r²SCAN gives Ba₃Ca₁₂Mg (P4/mmm, #123) a permittivity at 633 nm (ε1) of -8.3 and a permittivity at 633 nm (ε2) of 6.1. r²SCAN predicts that Y₂NiAl₇ (I4₁md, #109) has a permittivity at 633 nm (ε1) of -3.1 and a permittivity at 633 nm (ε2) of 28.